crystal; symmetry; method; result
Sc3Zn4Sn2; P-62m, #189; MACE-MPA-0 (machine-learned potential); unit cell volume (Z = 1) 175.2 Å³
Mn2Pd3Ni; C2/m; GGA-PBEsol; "unit cell volume (Z = 2) 164.1 Å³; volume per atom 13.67 Å³"
Ga3AlSb4; P3m1, #156; r²SCAN; "unit cell volume 231.9 Å³; number of atoms in the cell 8"
Eu2Ca4Sn5Pb3; C2, #5; MACE-MPA-0 (machine-learned potential); "unit cell volume (28 atoms) 903.6 Å³; volume per atom 32.27 Å³"
La2AsBi; Fd-3m, #227; PET-OMAD-S (machine-learned potential); "unit cell volume 2065 Å³; number of atoms in the cell 64"
Li24Nb7WO32; Cm, #8; HSEsol; unit cell volume (128 atoms) 1152 Å³
RbPd2Br5; C2/c, #15; r2SCAN+rVV10; "unit cell volume (Z = 4) 924.8 Å³; volume per atom 28.90 Å³"
wurtzite copper(I) chloride; P6_3mc, #186; GGA-PBE; unit cell volume (4 atoms) 79.53 Å³